Simulation summary

formula & space group & case & method & remark & result \\
\hline
Ba1 Cs1 I1 O6 Sr1 & R3, rhombohedral & - & DFT (PBEsol) & - & Debye characteristic temperature from elastic data 256.9 K \\
Bi2 Ta1 & Pnma, orthorhombic & - & PET-OMat-S (machine-learned potential) & without LO-TO splitting & highest optical phonon frequency at Γ 158 1/cm \\
SrAl2Si2O8 & P-3c1 & - & DFT (r2SCAN) & - & volume per atom 14 Å³/atom \\
NaBr·2H2O & P21/c & interstitial H & r²SCAN+rVV10 with HSE06 band edges & - & charge-state transition level (+/-) referenced to the VBM 3.41 eV; charge-state transition level (+/-) under the CBM 2.33 eV \\